DFT results

hybrid DFT (HSE06) gives tetragonal VRb2Cl4F [P4/mmm, #123] a calculated bandgap of 3.22 eV. r²SCAN with HSE06 band edges gives a vacant O site in tetragonal ErPO4 [I4_1/amd, #141] (remark: further charges may be stable) a FWHM at room temperature of the luminescence from electron capture by a centre of charge +2 of 1.00 eV.